rhombohedral CsPt2Se3 in #166, T = 300 K by r2SCAN+rVV10 -> cubic force at classical thermal amplitudes (% of harmonic) 17, percentage of the inverse lifetime of heat-carrying phonons due to four-phonon collisions 11, percentage of lattice thermal conductivity from wave-like tunnelling 4
monoclinic Ag2MgSr8 in #12 by DFT-r2SCAN -> heat of formation -0.06 eV atom⁻¹
monoclinic hafnium(IV) oxide in #14, Lu dopant on a Hf site complexed with a S dopant on an O site (LuHf–SO) by DFT-HSE06 (remark: a level of Lu_Hf–S_O may be missing; shallow levels aren't counted) -> minimum stable charge -1 e
rhombohedral CLuSc in #160 by r2SCAN+D4 (remark: the magnetic order is undecided) -> total magnetic moment per atom 0.07 μB per atom
hexagonal Ir3Mo in #194 by PBEsol + SOC -> resistivity ρ at 300 K 16.0 μΩ·cm
rhombohedral double perovskite Ba2BiO6Sb, O monovacancy (VO) by r2SCAN with HSE06 band edges -> (+2/0) transition level above the valence band 1.46 eV, (+2/0) transition level below the conduction band 1.41 eV, (0/−2) transition level above the valence band 2.56 eV, (0/−2) transition level below the conduction band 0.31 eV
ZrZnAl2 in P4/mmm by SCAN -> heat of formation -0.54 eV atom⁻¹
triclinic Cs2In2O16Te6 in #2 by DFT-r2SCAN -> computed smallest valence-to-conduction band separation at the same k-point 3.60 eV, computed band gap with SOC 3.53 eV
monoclinic AuCuSi2 in #10 by DFT-r2SCAN -> ρλ along the worst axis 34.1 ×10⁻¹⁶ Ω m²
triclinic Cr4La3O16Y in #1 by r2SCAN+U -> largest atomic magnetic moment 0.78 Bohr magnetons, volume magnetization μ0M 0.15 T, energy by which FM order is favored over the best competing order 1 meV per magnetic atom
monoclinic C11H15FN2O5 in #5 by r2SCAN+rVV10 -> n(N 2p) per atom summed over filled states 3.3, band center ε_2p − E_VBM of occupied N states -5.78 eV, n(F 2p) per atom summed over filled states 5.2, band center ε_2p − E_VBM of occupied F states -6.16 eV
tetragonal Ga2HfNb2 in #127 by DFT-r2SCAN -> heat of formation -0.48 eV atom⁻¹
orthorhombic CuRbSSe2Ti in #63 by DFT-r2SCAN -> n(Se 4p) per atom summed over filled states 4.8, barycentre of the filled part of the Se 4p band referenced to the Fermi energy -3.24 eV, n(S 3p) per atom summed over filled states 4.9, barycentre of the filled part of the S 3p band referenced to the Fermi energy -3.86 eV
monoclinic zirconium pyroarsenate in #15 by r2SCAN shifted to the HSE06 gap -> refractive index at 589 nm in a direction 7° from the a axis 1.77, index of refraction along b at a wavelength of 589 nm 1.78, refractive index approximately perpendicular to (001) at a wavelength of 589 nm 1.81
tetragonal CaH8Sr3 in #139 by r2SCAN+D3(BJ)-ATM -> hole effective mass mh* harmonically averaged over directions 0.346 m_0
elemental silicon, substitutional P complexed with substitutional S (PSi–SSi) by DFT-r2SCAN -> (+1/0) donor level above the valence band 0.72 eV
tetragonal EuRhSi3 in #107, (1 0 0)-oriented surface, terminated by EuRhSi3 over EuRhSi3 by DFT-r2SCAN -> out-of-plane displacement of outer europium atoms (positive away from the slab centre) -0.03 Å, out-of-plane displacement of outer rhodium atoms (positive away from the slab centre) -0.05 Å
trigonal GeO16Si7 in #152 by DFT-r2SCAN -> lattice vibrational free energy at 50 K 102 meV atom⁻¹, lattice vibrational free energy at 100 K 101 meV atom⁻¹, lattice vibrational free energy at 200 K 94 meV atom⁻¹, lattice vibrational free energy at 298 K 82 meV atom⁻¹, lattice vibrational free energy at 600 K 16 meV atom⁻¹, lattice vibrational free energy at 1000 K -121 meV atom⁻¹
triclinic Ba3N8O8Si8Sr in #1 by DFT-r2SCAN -> centre wavenumber of the strongest Raman band 399 cm^-1, Raman peak area percent (strongest line) 18, scattering efficiency of the most intense Raman band 27 ×10⁻⁹ per cm per sr, summed Raman efficiency ΣS_i (all peaks) 150 ×10⁻⁹ per cm per sr, isotropic average of the electronic dielectric tensor 3.44
triclinic C13H17N3OS in #2 by DFT-HSE06 -> computed band-gap energy 4.20 eV
glassy Si:H (54 at.% Si and 46 at.% H, density 1.951 g/cm³) by DFT-r2SCAN (remark: a learned potential made the glass) -> static dielectric constant ε0 9.66
trigonal trimagnesium diphosphide in #164 by r2SCAN shifted to the HSE06 gap -> computed optical absorption onset relative to Eg 1.13 eV, direct absorption onset at α = 10 μm⁻¹ 3.19 eV, 589 nm absorption coefficient due to k-conserving transitions 0.00 per μm, η_max of an ideal 0.5 μm thick solar cell (direct transitions only) 4.2 %
cubic F6SiSn in #225 by DFT-r2SCAN -> DOS effective mass md* of the conduction band 2.0 m_0, conduction-band effective DOS at 300 K 7e+19 per cm³, E_CB2 − E_CB1 1.29 eV, mh* 2.9 m_0, DOS effective mass m*_DOS (holes) 11 m_0, 300 K effective density of valence-band states NV 9.1e+20 per cm³
monoclinic N2OSrTa in #12 by DFT-r2SCAN -> DOS effective mass md* of the conduction band 1.5 m_0, conduction-band effective DOS at 300 K 4.6e+19 per cm³, E_CB2 − E_CB1 0.60 eV, mh* 2.6 m_0, DOS effective mass m*_DOS (holes) 11 m_0, 300 K effective density of valence-band states NV 9.2e+20 per cm³